Calculated properties

HfN on Si(111) | r2SCAN with HSE06 band edges (remark: this method failed its lab check) | E_c − E_F at the interface 0.86 eV | E_F − E_v at the interface 0.26 eV
As2TeSe2 (C2/m), Ge on As's site, site 4i at 0.3 0 0.86 | DD-RSH-CAM (remark: The perfect crystal gains by a distortion that a defect or a carrier set off in another calculation, so it is probably unstable at 0 K, and these numbers are for the undistorted form) | (+/0) donor level below the conduction band 0.52 eV | (0/-) acceptor level below the conduction band 0.49 eV